| crystal | space group | functional | result |
|---|---|---|---|
| La₂ScRhO₆ | P2₁/c, monoclinic | r2SCAN meta-GGA | root-mean-square displacement of La along one axis at 298 K 0.074 Å; root-mean-square displacement of Sc along one axis at 298 K 0.063 Å; root-mean-square displacement of Rh along one axis at 298 K 0.052 Å; root-mean-square displacement of O along one axis at 298 K 0.083 Å |
| Cs₂Zn₃O₄ | Ibam, orthorhombic | r2SCAN meta-GGA | root-mean-square displacement of Cs along one axis at 298 K 0.138 Å; root-mean-square displacement of Zn along one axis at 298 K 0.099 Å; root-mean-square displacement of O along one axis at 298 K 0.103 Å |
| Mg₂SnVO₆ | P1, triclinic | r2SCAN+U | root-mean-square displacement of Mg along one axis at 298 K 0.071 Å; root-mean-square displacement of Sn along one axis at 298 K 0.057 Å; root-mean-square displacement of V along one axis at 298 K 0.058 Å; root-mean-square displacement of O along one axis at 298 K 0.071 Å |
| BaGdCuTe₃ | Cmcm, orthorhombic | r2SCAN+rVV10 | root-mean-square displacement of Ba along one axis at 298 K 0.122 Å; root-mean-square displacement of Gd along one axis at 298 K 0.103 Å; root-mean-square displacement of Cu along one axis at 298 K 0.140 Å; root-mean-square displacement of Te along one axis at 298 K 0.104 Å |
| Ba₂Sc₂O₅ | Pbam, orthorhombic | r2SCAN meta-GGA | root-mean-square displacement of Ba along one axis at 298 K 0.081 Å; root-mean-square displacement of Sc along one axis at 298 K 0.066 Å; root-mean-square displacement of O along one axis at 298 K 0.093 Å |
| Sr2ZnBiSb | Cmc21 | r2SCAN+rVV10 | root-mean-square displacement of Sr along one axis at 298 K 0.131 Å; root-mean-square displacement of Zn along one axis at 298 K 0.130 Å; root-mean-square displacement of Bi along one axis at 298 K 0.126 Å; root-mean-square displacement of Sb along one axis at 298 K 0.102 Å |
| SrCaZnP2 | Cmc21 | r2SCAN meta-GGA | root-mean-square displacement of Sr along one axis at 298 K 0.099 Å; root-mean-square displacement of Ca along one axis at 298 K 0.108 Å; root-mean-square displacement of Zn along one axis at 298 K 0.113 Å; root-mean-square displacement of P along one axis at 298 K 0.097 Å |
| LiClO₄·H₂O | C2/c, monoclinic | r2SCAN meta-GGA | root-mean-square displacement of Li along one axis at 298 K 0.155 Å; root-mean-square displacement of H along one axis at 298 K 0.215 Å; root-mean-square displacement of Cl along one axis at 298 K 0.118 Å; root-mean-square displacement of O along one axis at 298 K 0.150 Å |
| ordered BaSe₀.₅S₀.₅ | Pmmn, orthorhombic | r2SCAN+rVV10 | root-mean-square displacement of Ba along one axis at 298 K 0.100 Å; root-mean-square displacement of Se along one axis at 298 K 0.103 Å; root-mean-square displacement of S along one axis at 298 K 0.107 Å |
| BaB2S4 | P21/c | r2SCAN meta-GGA | root-mean-square displacement of Ba along one axis at 298 K 0.116 Å; root-mean-square displacement of B along one axis at 298 K 0.092 Å; root-mean-square displacement of S along one axis at 298 K 0.098 Å |
| Ni3Sn4 | R-3m | r2SCAN meta-GGA | root-mean-square displacement of Ni along one axis at 298 K 0.083 Å; root-mean-square displacement of Sn along one axis at 298 K 0.082 Å |
| Ba₂Mg₂As₂O | C2/m, monoclinic | r2SCAN meta-GGA | root-mean-square displacement of Ba along one axis at 298 K 0.107 Å; root-mean-square displacement of Mg along one axis at 298 K 0.092 Å; root-mean-square displacement of As along one axis at 298 K 0.092 Å; root-mean-square displacement of O along one axis at 298 K 0.125 Å |
| CuSb₃(PO₄)₆ | R3, rhombohedral | r2SCAN meta-GGA | root-mean-square displacement of Cu along one axis at 298 K 0.068 Å; root-mean-square displacement of Sb along one axis at 298 K 0.061 Å; root-mean-square displacement of P along one axis at 298 K 0.067 Å; root-mean-square displacement of O along one axis at 298 K 0.099 Å |
| ZrNi₂Al₅ | I4/mmm, tetragonal | r2SCAN meta-GGA | root-mean-square displacement of Zr along one axis at 298 K 0.055 Å; root-mean-square displacement of Ni along one axis at 298 K 0.074 Å; root-mean-square displacement of Al along one axis at 298 K 0.074 Å |
| Sr₂CaMgSe₄ | P2/m, monoclinic | r2SCAN+rVV10 | root-mean-square displacement of Sr along one axis at 298 K 0.095 Å; root-mean-square displacement of Ca along one axis at 298 K 0.095 Å; root-mean-square displacement of Mg along one axis at 298 K 0.128 Å; root-mean-square displacement of Se along one axis at 298 K 0.094 Å |
| Pb2PdCl6 | P21/c | r2SCAN+rVV10 | root-mean-square displacement of Pb along one axis at 298 K 0.145 Å; root-mean-square displacement of Pd along one axis at 298 K 0.118 Å; root-mean-square displacement of Cl along one axis at 298 K 0.149 Å |
| K3BiO4 | P-1 | r2SCAN meta-GGA | root-mean-square displacement of K along one axis at 298 K 0.133 Å; root-mean-square displacement of Bi along one axis at 298 K 0.091 Å; root-mean-square displacement of O along one axis at 298 K 0.133 Å |
| Ni3PdSi4 | P21/m | r2SCAN meta-GGA | root-mean-square displacement of Ni along one axis at 298 K 0.071 Å; root-mean-square displacement of Pd along one axis at 298 K 0.068 Å; root-mean-square displacement of Si along one axis at 298 K 0.073 Å |
| Sr2ScTaO6 | P21/c | r2SCAN meta-GGA | root-mean-square displacement of Sr along one axis at 298 K 0.086 Å; root-mean-square displacement of Sc along one axis at 298 K 0.061 Å; root-mean-square displacement of Ta along one axis at 298 K 0.054 Å; root-mean-square displacement of O along one axis at 298 K 0.089 Å |
| Ca3P2 | Ia-3 | r2SCAN+rVV10 | root-mean-square displacement of Ca along one axis at 298 K 0.105 Å; root-mean-square displacement of P along one axis at 298 K 0.102 Å |
| BaSrTiO₄ | I4mm, tetragonal | r2SCAN meta-GGA | root-mean-square displacement of Ba along one axis at 298 K 0.073 Å; root-mean-square displacement of Sr along one axis at 298 K 0.088 Å; root-mean-square displacement of Ti along one axis at 298 K 0.071 Å; root-mean-square displacement of O along one axis at 298 K 0.091 Å |
| Li4P2O7 | P-1 | r2SCAN meta-GGA | root-mean-square displacement of Li along one axis at 298 K 0.116 Å; root-mean-square displacement of P along one axis at 298 K 0.079 Å; root-mean-square displacement of O along one axis at 298 K 0.101 Å |
| LaCuMnSe₃ | P2₁/m, monoclinic | r2SCAN meta-GGA | root-mean-square displacement of La along one axis at 298 K 0.093 Å; root-mean-square displacement of Cu along one axis at 298 K 0.122 Å; root-mean-square displacement of Mn along one axis at 298 K 0.120 Å; root-mean-square displacement of Se along one axis at 298 K 0.097 Å |
| KVOF4 | P21/c | r2SCAN meta-GGA | root-mean-square displacement of K along one axis at 298 K 0.169 Å; root-mean-square displacement of V along one axis at 298 K 0.132 Å; root-mean-square displacement of O along one axis at 298 K 0.178 Å; root-mean-square displacement of F along one axis at 298 K 0.166 Å |
| Rb₆I₅ | C2/m, monoclinic | r2SCAN+rVV10 | root-mean-square displacement of Rb along one axis at 298 K 0.217 Å; root-mean-square displacement of I along one axis at 298 K 0.208 Å |
| Y₃Ni₄B₄C₃ | I4/mmm, tetragonal | r2SCAN meta-GGA | root-mean-square displacement of Y along one axis at 298 K 0.062 Å; root-mean-square displacement of Ni along one axis at 298 K 0.064 Å; root-mean-square displacement of B along one axis at 298 K 0.075 Å; root-mean-square displacement of C along one axis at 298 K 0.070 Å |
| La₂B₄O₉ | P1̄, triclinic | r2SCAN meta-GGA | root-mean-square displacement of La along one axis at 298 K 0.064 Å; root-mean-square displacement of B along one axis at 298 K 0.067 Å; root-mean-square displacement of O along one axis at 298 K 0.074 Å |
| Rb₂NaMnF₆ | I4/mmm, tetragonal | r2SCAN+U | root-mean-square displacement of Rb along one axis at 298 K 0.119 Å; root-mean-square displacement of Na along one axis at 298 K 0.104 Å; root-mean-square displacement of Mn along one axis at 298 K 0.085 Å; root-mean-square displacement of F along one axis at 298 K 0.126 Å |
| Ni₂FeAsO₆ | R3, rhombohedral | r2SCAN+U | root-mean-square displacement of Ni along one axis at 298 K 0.061 Å; root-mean-square displacement of Fe along one axis at 298 K 0.063 Å; root-mean-square displacement of As along one axis at 298 K 0.052 Å; root-mean-square displacement of O along one axis at 298 K 0.067 Å |
| Gd3ONSe2 | C2/m | r2SCAN meta-GGA | root-mean-square displacement of Gd along one axis at 298 K 0.074 Å; root-mean-square displacement of O along one axis at 298 K 0.081 Å; root-mean-square displacement of N along one axis at 298 K 0.081 Å; root-mean-square displacement of Se along one axis at 298 K 0.092 Å |
| ZnP₂S₆ | C2/c, monoclinic | r2SCAN meta-GGA | root-mean-square displacement of Zn along one axis at 298 K 0.128 Å; root-mean-square displacement of P along one axis at 298 K 0.096 Å; root-mean-square displacement of S along one axis at 298 K 0.121 Å |
| K₄Be₃O₅ | C2/c, monoclinic | r2SCAN meta-GGA | root-mean-square displacement of K along one axis at 298 K 0.133 Å; root-mean-square displacement of Be along one axis at 298 K 0.101 Å; root-mean-square displacement of O along one axis at 298 K 0.126 Å |